formula  space group  system  method  remark  enthalpy of formation [eV/atom]
monoclinic Se$_{2}$SnTe$_{2}$Zr  Cm  -  vdW-DF-cx  doubtful: it includes the strain energy of another functional's geometry  -0.7
trigonal HfNb$_{2}$O$_{9}$Pb$_{3}$  P$\bar{3}$m1  -  DFT (r2SCAN)  -  -2.3
CrNbMoO6  C2/c  -  r²SCAN+U  -  -2.5
K3TaPo4  I-43m  -  r²SCAN+rVV10  -  -0.7
Rh6Zn5As  Immm  -  DFT (r2SCAN)  -  -0.5
tetragonal PPd$_{5}$Si  P4/mmm  -  BLYP  -  -0.3
YMnF6  Fm-3m, cubic  -  DFT (PBEsol)  -  -3.2
hexagonal B$_{53}$BeY$_{27}$  P$\bar{6}$m2  treated as non-magnetic  DFT (r2SCAN)  -  -0.6
monoclinic Co$_{7}$Ga$_{3}$  C2/m  -  DFT (r2SCAN)  -  -0.1
tetragonal copper iron diselenide  P$\bar{4}$2m  -  r²SCAN+D3  D3 may have made this false  -0.4
rhombohedral ordered TiGa$_{0.5}$Al$_{1.5}$  R$\bar{3}$m  -  PET-MAD-S 1.6 (machine-learned potential)  -  -0.4
Ru8Ni  I4/mmm  -  PET-OMat-S (machine-learned potential)  -  0.1